DFT results

According to r2SCAN, the (101) surface of Si2BP (space group I-42d) has a surface energy σ of 1.8 J/m2.